formula; space group; system; functional; remark; result; experimental value
Ru2SrAsP; I4mm; -; DFT-r2SCAN; -; "electrons per atom (filled shells, Ru 4d) 7.5; band centre from the Fermi level (filled shells, Ru 4d) -2.74 eV; electrons per atom (filled shells, As 4s) 1.6; band centre from the Fermi level (filled shells, As 4s) -11.93 eV; electrons per atom (filled shells, As 4p) 3.7; band centre from the Fermi level (filled shells, As 4p) -4.23 eV"; -
GaInAg2O4; P-3m1; -; DFT-HSE06; -; energy of formation -1.2 eV/atom; -
Sn2FeZr3Hf3; P-62m; -; r²SCAN + spin-orbit coupling; -; orbital moments (spins along b, Fe) 0.037 μB; -
PtPdSi2; P21/m; -; DFT-r2SCAN; -; "colour CIELAB (L*) 72; colour CIELAB (a*) 1; colour CIELAB (b*) -3; colour CIELAB (C*) 4"; -
Cu2Ti2GeSiAs2; P-4m2; -; DFT-r2SCAN; -; mean interband ε2 from 800 to 2500 nm 31; -
PbTiS3; Pm-3m; -; WC; -; density of states within about 0.4 eV of the Fermi level 0.321 states/eV per atom; -
In4PdRh2; I4/mmm; -; DFT-r2SCAN; -; "mean Bader charge (Rh) -0.77 e; mean Bader charge (Pd) -0.67 e; mean Bader charge (In) 0.55 e"; -
Ca2Ag9Sn; R-3m; -; DFT-r2SCAN; -; computed band gap 0.0 eV; -
ZnBiO2F; P21/m; -; r²SCAN+rVV10; -; "bulk over shear modulus 2.02; longitudinal sound speed 3.42 km/s; transverse sound speed 1.87 km/s; mean sound speed 2.08 km/s; Debye temperature 255 K; minimum lattice thermal conductivity 0.67 W/(m K)"; -
Ir6NiCr5; Immm; -; DFT-r2SCAN; -; states at the Fermi level 0.80 per eV per atom; -
Ga4BaO7; Pnma; -; Boltzmann equation in r²SCAN; -; "share of the lattice thermal conductivity that is tunnelling between modes at 300 K by the Boltzmann equation in r2SCAN 34.82 %; mean width of the phonons, as a share of their frequency, at 300 K by the Boltzmann equation in r2SCAN 3.09 %"; -
Zn2Cu6Ca3; Im-3m; -; DFT-r2SCAN; -; net moment 0.0 μB/atom; -
Ru3NbTaTi; P4mm; -; MACE-MPA-0 (machine-learned potential); without LO-TO splitting; top optical phonon 267 cm-1; -
β-V2Mg2O7; -; -1% [010] uniaxial strain; DFT-PBEsol; -; "energy relative to the unstrained cell 0.404 meV/atom; uniaxial stress, positive in tension -1.010 GPa"; -
WMoS4; Cmm2; S on Mo's site, in the growth that favours it most; r²SCAN+rVV10 with HSE06 band edges; -; "formation energy with Fermi level at valence band top (charge +1) 3.37 eV; formation energy with Fermi level at valence band top (charge 0) 3.09 eV; formation energy with Fermi level at valence band top (charge -1) 3.87 eV; formation energy with Fermi level at valence band top (charge -2) 5.17 eV"; -
cubic Nb3Pt(100) on tetragonal HfO2(001); -; -; r²SCAN+rVV10; this method failed a lab check: work of separation; work of separation 2.35 J/m²; -
alpha-LiGaO2; R-3m; -; G0W0 from r²SCAN; -; "least direct gap by G0W0 from r2SCAN 7.09 eV; excess of the least direct gap over the band gap by G0W0 from r2SCAN 0.22 eV"; LiGaO2 (orthorhombic, Pna21): band gap 5.6 eV
Sr5SeS4; C2/m; holes; r²SCAN + spin-orbit coupling; -; "Seebeck coefficient at 300 K (doping 1e+18 per cm³) 509 μV/K; Seebeck coefficient at 300 K (doping 1e+19 per cm³) 316 μV/K; Seebeck coefficient at 300 K (doping 1e+20 per cm³) 153 μV/K; Seebeck coefficient at 300 K (doping 1e+21 per cm³) 54 μV/K"; -
Nb2Al; I4/mmm; -; DFT-r2SCAN; -; volume 17 Å³/atom; -
Zn2Pd2La3Ge4; Immm; -; DFT-r2SCAN; -; "mean Bader basin volume (La) 22.3 Å³; mean Bader basin volume (Pd) 23.5 Å³; mean Bader basin volume (Zn) 16.0 Å³; mean Bader basin volume (Ge) 22.5 Å³"; -
IrRuTe4; P21/c; -; DFT-r2SCAN; -; computed band gap 0.0 eV; -
ZnNa2Se2; Ibam; -; DFT-r2SCAN; -; "electron mass (along c) 0.21 m_e; electron mass (along a) 0.22 m_e; electron mass (along b) 0.23 m_e"; -
Pt3PdCaB; P6/mmm; -; DFT-r2SCAN; -; "nearest neighbours (Pt–B) 2.18 Å; nearest neighbours (Pd–Pt) 2.77 Å; nearest neighbours (Ca–Pt) 3.11 Å; nearest neighbours (Ca–Pd) 3.14 Å"; -
MnZn2O4; P4322; for T = 300 K; r²SCAN+U; -; "lattice thermal conductivity within one 100 nm grain (a) 4.8 W/(m K); lattice thermal conductivity within one 100 nm grain (b) 4.8 W/(m K); lattice thermal conductivity within one 100 nm grain (c) 5.1 W/(m K)"; -
thortveitite-type Sc2Si2O7; -; O vacancy (VO), Wyckoff 2c, x = 0, y = 0, z = 0.5; DD-RSH-CAM; further charges may be stable; "transition level above valence band (+2/0) 5.39 eV; transition level below conduction band (+2/0) 3.32 eV"; -
C4Br4S3; P-1; (010) in-plane biaxial strain of -1.5%; r²SCAN+D3(BJ); -; volume 22 Å³/atom; -
RhRu; P-3m1; -; DFT-r2SCAN; -; "width of hyperbolic range 0.00 eV; mean interband ε2 from 800 to 2500 nm 77"; -
TaSbO4(110) slab; Pnna; O termination above O, O, Ta and O, from the bulk band edges; DFT-r2SCAN; -; surface electron affinity 3.6 eV; -
W2Ta2O11; C2/m; -; r²SCAN+U; -; net moment 0.0 μB/atom; -
ZrGeMoO6; P42nm; -; r²SCAN+U; -; mean spins with what they induce (Mo) 2 μB; -
Mn4UP2; P42/mnm; -; DFT-r2SCAN; -; bulk modulus 86 GPa; -
Zn2SnSe4; I-42m; Sb substituting for Sn, 1 in 5; r²SCAN0; doubtful; computed widest gap near the Fermi level 1.483 eV; -